DFT results

r²SCAN run on InGa₁₂Al₆ in R3̄m, #166 finished: In-site Vzz = -9.73 ×10²¹ V/m², EFG asymmetry (In) = 0.00, In quadrupolar coupling constant CQ (absolute value) = 182 MHz, highest nuclear quadrupole resonance frequency of indium = 30.3 MHz, Al-site Vzz = 0.66 ×10²¹ V/m², EFG asymmetry (Al) = 0.84
r²SCAN+rVV10 run on Ra₂AgCl₆ in P2₁/c, #14 finished: Ag-site Vzz = -7.65 ×10²¹ V/m², EFG asymmetry (Ag) = 0.04, Ra-site Vzz = 9.41 ×10²¹ V/m², EFG asymmetry (Ra) = 0.67
r²SCAN run on CrRh4AgGa2 in P4/mmm finished: Ag-site Vzz = 0.35 ×10²¹ V/m², EFG asymmetry (Ag) = 0.00
r²SCAN+rVV10 run on C5H4AgN5O4 in P21/c finished: Ag-site Vzz = -18.2 ×10²¹ V/m², EFG asymmetry (Ag) = 0.26
r²SCAN run on Y4V2Zn3C3 in C2/c finished: V-site Vzz = 4.12 ×10²¹ V/m², EFG asymmetry (V) = 0.05, V quadrupolar coupling constant CQ (absolute value) = 5.18 MHz, highest nuclear quadrupole resonance frequency of vanadium = 1.11 MHz
r²SCAN+U+rVV10 run on PbMnInBr5 in C2/c finished: In-site Vzz = 6.57 ×10²¹ V/m², EFG asymmetry (In) = 0.36, In quadrupolar coupling constant CQ (absolute value) = 123 MHz, highest nuclear quadrupole resonance frequency of indium = 20.2 MHz
r²SCAN+U run on Fr₂NaMo₃F₁₂ in R3̄m, #166 finished: Mo-site Vzz = -10.9 ×10²¹ V/m², EFG asymmetry (Mo) = 0.30, Mo quadrupolar coupling constant CQ (absolute value) = 5.82 MHz, highest nuclear quadrupole resonance frequency of molybdenum = 1.72 MHz
r²SCAN run on Sr₂PtAuP₂ in P6̄m2, #187 finished: Sr-site Vzz = -2.28 ×10²¹ V/m², EFG asymmetry (Sr) = 0.00, Sr quadrupolar coupling constant CQ (absolute value) = 16.8 MHz, highest nuclear quadrupole resonance frequency of strontium = 2.81 MHz
r²SCAN run on La₂Pt₃GeSi₄ in P4̄m2, #115 finished: La-site Vzz = -5.07 ×10²¹ V/m², EFG asymmetry (La) = 0.33, La quadrupolar coupling constant CQ (absolute value) = 25.2 MHz, highest nuclear quadrupole resonance frequency of lanthanum = 5.35 MHz, Ge-site Vzz = -15.5 ×10²¹ V/m², EFG asymmetry (Ge) = 0.00
r²SCAN run on Mg₂NiPd₉ in P4/mmm, #123 finished: Mg-site Vzz = 0.04 ×10²¹ V/m², EFG asymmetry (Mg) = 0.00, Mg quadrupolar coupling constant CQ (absolute value) = 0.206 MHz, highest nuclear quadrupole resonance frequency of magnesium = 0.062 MHz, Ni-site Vzz = 6.23 ×10²¹ V/m², EFG asymmetry (Ni) = 0.00
r²SCAN+rVV10 run on CuMnSb₂Se₅ in Cmc2₁, #36 finished: Cu-site Vzz = -1.30 ×10²¹ V/m², EFG asymmetry (Cu) = 0.97, Cu quadrupolar coupling constant CQ (absolute value) = 6.92 MHz, highest nuclear quadrupole resonance frequency of copper = 3.97 MHz, Mn-site Vzz = -1.05 ×10²¹ V/m², EFG asymmetry (Mn) = 0.63
r²SCAN run on Ni₂PtSi in I4/mcm, #140 finished: Ni-site Vzz = -4.74 ×10²¹ V/m², EFG asymmetry (Ni) = 0.57, Ni quadrupolar coupling constant CQ (absolute value) = 18.6 MHz, highest nuclear quadrupole resonance frequency of nickel = 9.78 MHz, Si-site Vzz = -2.15 ×10²¹ V/m², EFG asymmetry (Si) = 0.00
r²SCAN+rVV10 run on Pb₆HgCl₁₂ in R3̄, #148 finished: Pb-site Vzz = 7.34 ×10²¹ V/m², EFG asymmetry (Pb) = 0.96
r²SCAN run on Y₂MnSn₂ in C2/m, #12 finished: Mn-site Vzz = 2.14 ×10²¹ V/m², EFG asymmetry (Mn) = 0.73, Mn quadrupolar coupling constant CQ (absolute value) = 17.1 MHz, highest nuclear quadrupole resonance frequency of manganese = 4.74 MHz
r²SCAN run on Mg₃RhAu₂ in P4/mmm, #123 finished: Rh-site Vzz = 3.52 ×10²¹ V/m², EFG asymmetry (Rh) = 0.00
r²SCAN+U run on cubic perovskite CsMnF₃ finished: Cs-site Vzz = 0.00 ×10²¹ V/m², Mn-site Vzz = 0.00 ×10²¹ V/m², F-site Vzz = 7.44 ×10²¹ V/m², EFG asymmetry (F) = 0.00
r²SCAN run on SrVHTeO₆ in P2₁/c, #14 finished: Te-site Vzz = -57.5 ×10²¹ V/m², EFG asymmetry (Te) = 0.29
r²SCAN+rVV10 run on Zr₂PTe₂ in R3̄m, #166 finished: Zr-site Vzz = -2.70 ×10²¹ V/m², EFG asymmetry (Zr) = 0.00, Zr quadrupolar coupling constant CQ (absolute value) = 11.5 MHz, highest nuclear quadrupole resonance frequency of zirconium = 3.45 MHz, P-site Vzz = -0.69 ×10²¹ V/m², EFG asymmetry (P) = 0.00
r²SCAN+rVV10 run on Tl₂AgRuCl₆ in C2/m, #12 finished: Ag-site Vzz = -1.85 ×10²¹ V/m², EFG asymmetry (Ag) = 0.18
r²SCAN run on NbNi₆Cu₅ in P2/m, #10 finished: Nb-site Vzz = 1.17 ×10²¹ V/m², EFG asymmetry (Nb) = 0.92, Nb quadrupolar coupling constant CQ (absolute value) = 9.06 MHz, highest nuclear quadrupole resonance frequency of niobium = 1.40 MHz
r²SCAN+rVV10 run on Cu₂NiTe₃ in P2₁/m, #11 finished: Ni-site Vzz = 2.15 ×10²¹ V/m², EFG asymmetry (Ni) = 0.23, Ni quadrupolar coupling constant CQ (absolute value) = 8.44 MHz, highest nuclear quadrupole resonance frequency of nickel = 4.25 MHz
r²SCAN+rVV10 run on FrGdHgSe₃ in Cmcm, #63 finished: Fr-site Vzz = 14.0 ×10²¹ V/m², EFG asymmetry (Fr) = 0.09, Gd-site Vzz = 6.99 ×10²¹ V/m², EFG asymmetry (Gd) = 0.19, Gd quadrupolar coupling constant CQ (absolute value) = 215 MHz, highest nuclear quadrupole resonance frequency of gadolinium = 108 MHz
r²SCAN+rVV10 run on KSmGeSe₄ in P2₁, #4 finished: K-site Vzz = 0.85 ×10²¹ V/m², EFG asymmetry (K) = 0.25, K quadrupolar coupling constant CQ (absolute value) = 1.23 MHz, highest nuclear quadrupole resonance frequency of potassium = 0.623 MHz, Ge-site Vzz = -2.15 ×10²¹ V/m², EFG asymmetry (Ge) = 0.84
r²SCAN run on HfCoAs₂ in P4/nmm, #129 finished: Hf-site Vzz = -10.5 ×10²¹ V/m², EFG asymmetry (Hf) = 0.00, Hf quadrupolar coupling constant CQ (absolute value) = 858 MHz, highest nuclear quadrupole resonance frequency of hafnium = 184 MHz, Co-site Vzz = 0.56 ×10²¹ V/m², EFG asymmetry (Co) = 0.00